WO3 [P212121]
functional: r²SCAN
unit cell volume (Z = 4): 212.5 Å³

AlNb4V3O16 [Pmm2]
functional: r2SCAN+U
unit cell volume: 261.6 Å³
number of atoms in the cell: 24

AgCuAl6 [Fm-3m]
functional: PET-OMAD-S (machine-learned potential)
unit cell volume (Z = 4): 491.5 Å³

BaLa2O4 [Cmcm]
functional: MACE-MPA-0 (machine-learned potential)
unit cell volume (28 atoms): 521.5 Å³